Computed values

BaSrFeWO$_{6}$ (Cm) / r²SCAN+U / first-step weight loss due to O$_{2}$ release: 1.8 %